Computed values

Crystal  Symmetry  System  Method  Result
Mg16ZnAl12  I-43m  -  r²SCAN  mean Bader effective charge Q_B of Mg 1.37 e; mean Bader effective charge Q_B of Zn -0.31 e; mean Bader effective charge Q_B of Al -1.80 e
Sr5OS4  I4  -  r²SCAN+rVV10  magnitude of the S quadrupole coupling constant 1.78 MHz; highest nuclear quadrupole resonance frequency of sulfur 0.900 MHz
Ir12Sr2Si7  P-3  -  r²SCAN  interband part of Im ε(ω) at a photon energy of 3 eV 15; interband part of Im ε(ω) at a photon energy of 5 eV 8.0
PoO4Se  Ima2  -  r²SCAN  polonium 6p occupation number per atom 1.6; VBM-referenced center of mass of the occupied Po 6p partial DOS -4.55 eV; selenium 4p occupation number per atom 2.1; VBM-referenced center of mass of the occupied Se 4p partial DOS -4.76 eV; oxygen 2p occupation number per atom 4.9; VBM-referenced center of mass of the occupied O 2p partial DOS -2.61 eV
IrRuB2  P-6m2  -  r²SCAN  (ρλ)_max (worst transport axis) 28.0 ×10⁻¹⁶ Ω m²
Mo2TiHfO10  P-1  under uniaxial strain of +0.8% in the [001] direction  RS-DDH  calculated bandgap energy 4.43 eV
AlAu2NiO6  C2/c  -  r²SCAN+U  G-modulus 71.8 GPa; tensile modulus 188 GPa; lateral contraction ratio ν 0.31; crystal density 8.68 g/cm^3; bulk modulus of elasticity 151 GPa; Ranganathan–Ostoja-Starzewski anisotropy index 2.4
GaIrHf  F-43m  -  GGA-PBEsol  wavenumber of the lowest-lying optical phonon at the Brillouin zone centre (negative if imaginary) 131.6 1/cm
Zr2Pd9Al  P4/mmm  neutral Al-on-Zr antisite, 24-atom cell  r²SCAN  density of states within about 0.4 eV of the Fermi energy 0.428 states/eV per atom
C20H20Cl2N4PtS4  P-1  -  r²SCAN+rVV10  elastic stiffness constant C44 6.4 GPa; elastic stiffness constant C55 1.5 GPa; elastic stiffness constant C66 5.8 GPa; elastic stiffness constant C14 1.5 GPa; elastic stiffness constant C15 -1.3 GPa; elastic stiffness constant C16 3.3 GPa
FeZnAgF6  P-31c  -  r²SCAN+U  average phonon frequency of the Ag atoms 82 1/cm; average phonon frequency of the Zn atoms 183 1/cm; average phonon frequency of the Fe atoms 272 1/cm; average phonon frequency of the F atoms 283 1/cm
CsCl-type PdMg  -  (111) surface plane, top layer half a layer of Pd, then Mg  r²SCAN  surface energy σ 1.41 J/m^2